First-principles data

According to r2SCAN+rVV10, Ca3PbS4 in R-3m has a ⟨ħω_LO⟩ of 32 meV and a static relative permittivity εs entering the polaron model of 17.6.